Calculated properties

crystal & symmetry & case & theory & result \\
\hline
Rb2NaLiS2 & Ibam & - & r2SCAN+rVV10 & effective electron mass in the b direction 0.31 mₑ; electron effective mass along a 0.33 mₑ; conduction-band effective mass along c 0.35 mₑ \\
Pd4Cu3In & P4/mmm & - & DFT (r2SCAN) & g(EF) 0.24 per eV per atom \\
CaIrIn & Pnma & - & DFT (r2SCAN) & volume-normalised absorption cross-section of a small spherical particle in water over 400–700 nm 17 μm²/μm³; volume-normalised absorption cross-section of a small spherical particle in water over 700–1350 nm 5.4 μm²/μm³ \\
BaMg5Bi4 & P-3m1 & Li_{Mg} center, site 1b at 0 0 0.5 & r2SCAN+rVV10 with HSE06 band edges & (0/-) charge transition level above the VBM 0.01 eV; (0/-) charge transition level below the CBM 0.58 eV \\
CaCuGe2O6 & C2/c & - & DFT (r2SCAN) & bandgap pressure coefficient αP -12.0 meV/GPa; calculated bandgap volume deformation potential αV 1.11 eV; calculated hydrostatic deformation potential of the lowest direct gap (dE/d ln V) 1.06 eV; log-log slope of magnetic moment versus volume -0.09; bulk modulus 92.3 GPa \\
Rb2MgNiF6 & P4/mmm & - & r2SCAN+U & closest Mg–F contact distance 2.02 Å; closest Ni–F contact distance 2.04 Å; closest Rb–F contact distance 2.87 Å \\
RbCr(CO3)2 & R-3 & - & r2SCAN+U & closest C–O contact distance 1.28 Å; closest Cr–O contact distance 1.99 Å; closest Rb–O contact distance 2.85 Å \\
NaAlCrF6 & Imma & - & r2SCAN+U & ΔHf -3.23 eV atom⁻¹ \\